Simulation summary

- La2CrO6 [C2/c]: DFT-r2SCAN magnitude of the Cr quadrupole coupling constant 5.22 MHz, Cr NQR frequency ν_NQR (highest line) 2.75 MHz